Within r²SCAN+U, NiMgP2O7 (P-1) is found to have an isochoric heat capacity (50 K) of 19 J/(mol K), an isochoric heat capacity (100 K) of 64 J/(mol K), an isochoric heat capacity (200 K) of 134 J/(mol K), an isochoric heat capacity (298 K) of 176 J/(mol K), an isochoric heat capacity (600 K) of 235 J/(mol K) and an isochoric heat capacity (1000 K) of 258 J/(mol K).
Within r2SCAN, ordered ZrSb0.5P0.5 (P6_3/mmc) is found to have an isochoric heat capacity (50 K) of 11.2 J/(mol K), an isochoric heat capacity (100 K) of 27.8 J/(mol K), an isochoric heat capacity (200 K) of 41.2 J/(mol K), an isochoric heat capacity (298 K) of 45.6 J/(mol K), an isochoric heat capacity (600 K) of 48.8 J/(mol K) and an isochoric heat capacity (1000 K) of 49.4 J/(mol K).
Within r²SCAN+rVV10, InMg2AgSe4 (Cm) is found to have an isochoric heat capacity (50 K) of 75.2 J/(mol K), an isochoric heat capacity (100 K) of 132.0 J/(mol K), an isochoric heat capacity (200 K) of 175.2 J/(mol K), an isochoric heat capacity (298 K) of 188.0 J/(mol K), an isochoric heat capacity (600 K) of 196.8 J/(mol K) and an isochoric heat capacity (1000 K) of 198.4 J/(mol K).
AuCuSe2S2 (P2_1/m) was studied in r2SCAN, where its isochoric heat capacity (50 K) equals 47.4 J/(mol K), its isochoric heat capacity (100 K) equals 91.2 J/(mol K), its isochoric heat capacity (200 K) equals 127.8 J/(mol K), its isochoric heat capacity (298 K) equals 138.6 J/(mol K), its isochoric heat capacity (600 K) equals 147.0 J/(mol K) and its isochoric heat capacity (1000 K) equals 148.8 J/(mol K).
Within r²SCAN+rVV10, CuLa2CsTeS3 (Cmcm) is found to have an isochoric heat capacity (50 K) of 83.2 J/(mol K), an isochoric heat capacity (100 K) of 140.8 J/(mol K), an isochoric heat capacity (200 K) of 180.0 J/(mol K), an isochoric heat capacity (298 K) of 189.6 J/(mol K), an isochoric heat capacity (600 K) of 196.8 J/(mol K) and an isochoric heat capacity (1000 K) of 198.4 J/(mol K).
Within r2SCAN, ZnAl2Se4 (Fd-3m) is found to have an isochoric heat capacity (50 K) of 42.7 J/(mol K), an isochoric heat capacity (100 K) of 101.5 J/(mol K), an isochoric heat capacity (200 K) of 147.7 J/(mol K), an isochoric heat capacity (298 K) of 161.7 J/(mol K), an isochoric heat capacity (600 K) of 171.5 J/(mol K) and an isochoric heat capacity (1000 K) of 173.6 J/(mol K).
GaMg6O8 (Fm-3m) was studied in r2SCAN, where its isochoric heat capacity (50 K) equals 12 J/(mol K), its isochoric heat capacity (100 K) equals 74 J/(mol K), its isochoric heat capacity (200 K) equals 213 J/(mol K), its isochoric heat capacity (298 K) equals 285 J/(mol K), its isochoric heat capacity (600 K) equals 348 J/(mol K) and its isochoric heat capacity (1000 K) equals 364 J/(mol K).
Within r²SCAN+U, orthorhombic FeLuO3 (Pnma) is found to have an isochoric heat capacity (50 K) of 16.0 J/(mol K), an isochoric heat capacity (100 K) of 40.0 J/(mol K), an isochoric heat capacity (200 K) of 79.0 J/(mol K), an isochoric heat capacity (298 K) of 98.5 J/(mol K), an isochoric heat capacity (600 K) of 117.0 J/(mol K) and an isochoric heat capacity (1000 K) of 122.0 J/(mol K).
Within r²SCAN+U, SnMn2PbO8 (Cmmm) is found to have an isochoric heat capacity (50 K) of 28 J/(mol K), an isochoric heat capacity (100 K) of 82 J/(mol K), an isochoric heat capacity (200 K) of 172 J/(mol K), an isochoric heat capacity (298 K) of 222 J/(mol K), an isochoric heat capacity (600 K) of 275 J/(mol K) and an isochoric heat capacity (1000 K) of 290 J/(mol K).
ZnBaOSe (P3m1) was studied in r2SCAN, where its isochoric heat capacity (50 K) equals 35.6 J/(mol K), its isochoric heat capacity (100 K) equals 62.8 J/(mol K), its isochoric heat capacity (200 K) equals 84.0 J/(mol K), its isochoric heat capacity (298 K) equals 91.6 J/(mol K), its isochoric heat capacity (600 K) equals 97.6 J/(mol K) and its isochoric heat capacity (1000 K) equals 98.8 J/(mol K).
V3O5F (Pmn2_1) was studied in r²SCAN+U, where its isochoric heat capacity (50 K) equals 11.7 J/(mol K), its isochoric heat capacity (100 K) equals 53.1 J/(mol K), its isochoric heat capacity (200 K) equals 128.7 J/(mol K), its isochoric heat capacity (298 K) equals 169.2 J/(mol K), its isochoric heat capacity (600 K) equals 207.9 J/(mol K) and its isochoric heat capacity (1000 K) equals 217.8 J/(mol K).
Within r²SCAN+rVV10, Cu2CrS4 (I-42m) is found to have an isochoric heat capacity (50 K) of 35.7 J/(mol K), an isochoric heat capacity (100 K) of 79.1 J/(mol K), an isochoric heat capacity (200 K) of 130.9 J/(mol K), an isochoric heat capacity (298 K) of 151.2 J/(mol K), an isochoric heat capacity (600 K) of 168.0 J/(mol K) and an isochoric heat capacity (1000 K) of 172.2 J/(mol K).
Within r2SCAN, Ni4LaSi (Cmmm) is found to have an isochoric heat capacity (50 K) of 36.0 J/(mol K), an isochoric heat capacity (100 K) of 88.2 J/(mol K), an isochoric heat capacity (200 K) of 127.8 J/(mol K), an isochoric heat capacity (298 K) of 139.2 J/(mol K), an isochoric heat capacity (600 K) of 147.0 J/(mol K) and an isochoric heat capacity (1000 K) of 148.8 J/(mol K).
FeTa2O6 (iron(II) tantalate) (P4_2/mnm) was studied in r²SCAN+U, where its isochoric heat capacity (50 K) equals 27.0 J/(mol K), its isochoric heat capacity (100 K) equals 71.1 J/(mol K), its isochoric heat capacity (200 K) equals 136.8 J/(mol K), its isochoric heat capacity (298 K) equals 171.0 J/(mol K), its isochoric heat capacity (600 K) equals 207.9 J/(mol K) and its isochoric heat capacity (1000 K) equals 217.8 J/(mol K).
Within r²SCAN+rVV10, GeTeSe (P2_1/m) is found to have an isochoric heat capacity (50 K) of 34.8 J/(mol K), an isochoric heat capacity (100 K) of 57.9 J/(mol K), an isochoric heat capacity (200 K) of 69.6 J/(mol K), an isochoric heat capacity (298 K) of 72.3 J/(mol K), an isochoric heat capacity (600 K) of 74.1 J/(mol K) and an isochoric heat capacity (1000 K) of 74.7 J/(mol K).
Within r2SCAN, AgBa2NaO4 (P4/mmm) is found to have an isochoric heat capacity (50 K) of 44.0 J/(mol K), an isochoric heat capacity (100 K) of 97.6 J/(mol K), an isochoric heat capacity (200 K) of 151.2 J/(mol K), an isochoric heat capacity (298 K) of 172.8 J/(mol K), an isochoric heat capacity (600 K) of 192.0 J/(mol K) and an isochoric heat capacity (1000 K) of 196.8 J/(mol K).
CrNiAg2F7 weberite was studied in r²SCAN+U, where its isochoric heat capacity (50 K) equals 63 J/(mol K), its isochoric heat capacity (100 K) equals 129 J/(mol K), its isochoric heat capacity (200 K) equals 205 J/(mol K), its isochoric heat capacity (298 K) equals 235 J/(mol K), its isochoric heat capacity (600 K) equals 263 J/(mol K) and its isochoric heat capacity (1000 K) equals 271 J/(mol K).
MoBi2O6 (Pca2_1) was studied in r2SCAN, where its isochoric heat capacity (50 K) equals 44.1 J/(mol K), its isochoric heat capacity (100 K) equals 89.1 J/(mol K), its isochoric heat capacity (200 K) equals 147.6 J/(mol K), its isochoric heat capacity (298 K) equals 177.3 J/(mol K), its isochoric heat capacity (600 K) equals 209.7 J/(mol K) and its isochoric heat capacity (1000 K) equals 218.7 J/(mol K).
PdSr2F6 (Cmce) was studied in r2SCAN, where its isochoric heat capacity (50 K) equals 44.1 J/(mol K), its isochoric heat capacity (100 K) equals 108.9 J/(mol K), its isochoric heat capacity (200 K) equals 173.7 J/(mol K), its isochoric heat capacity (298 K) equals 198.0 J/(mol K), its isochoric heat capacity (600 K) equals 216.9 J/(mol K) and its isochoric heat capacity (1000 K) equals 221.4 J/(mol K).
Within r²SCAN+U, NiY2B4O10 (P2_1/c) is found to have an isochoric heat capacity (50 K) of 15 J/(mol K), an isochoric heat capacity (100 K) of 68 J/(mol K), an isochoric heat capacity (200 K) of 172 J/(mol K), an isochoric heat capacity (298 K) of 248 J/(mol K), an isochoric heat capacity (600 K) of 357 J/(mol K) and an isochoric heat capacity (1000 K) of 398 J/(mol K).
Ba2Ag2SeSF2 (P4mm) was studied in r2SCAN, where its isochoric heat capacity (50 K) equals 84.0 J/(mol K), its isochoric heat capacity (100 K) equals 143.2 J/(mol K), its isochoric heat capacity (200 K) equals 180.8 J/(mol K), its isochoric heat capacity (298 K) equals 190.4 J/(mol K), its isochoric heat capacity (600 K) equals 197.6 J/(mol K) and its isochoric heat capacity (1000 K) equals 198.4 J/(mol K).
Within r²SCAN+rVV10, Nb3SBr7 (P3m1) is found to have an isochoric heat capacity (50 K) of 85 J/(mol K), an isochoric heat capacity (100 K) of 173 J/(mol K), an isochoric heat capacity (200 K) of 238 J/(mol K), an isochoric heat capacity (298 K) of 256 J/(mol K), an isochoric heat capacity (600 K) of 270 J/(mol K) and an isochoric heat capacity (1000 K) of 273 J/(mol K).
Within r²SCAN+rVV10, AlInS3 (Cmc2_1) is found to have an isochoric heat capacity (50 K) of 25.5 J/(mol K), an isochoric heat capacity (100 K) of 59.0 J/(mol K), an isochoric heat capacity (200 K) of 97.0 J/(mol K), an isochoric heat capacity (298 K) of 110.5 J/(mol K), an isochoric heat capacity (600 K) of 121.0 J/(mol K) and an isochoric heat capacity (1000 K) of 123.5 J/(mol K).
Within r²SCAN+rVV10, Ag3Sm2CsTe5 (Cmcm) is found to have an isochoric heat capacity (50 K) of 164 J/(mol K), an isochoric heat capacity (100 K) of 235 J/(mol K), an isochoric heat capacity (200 K) of 264 J/(mol K), an isochoric heat capacity (298 K) of 270 J/(mol K), an isochoric heat capacity (600 K) of 273 J/(mol K) and an isochoric heat capacity (1000 K) of 274 J/(mol K).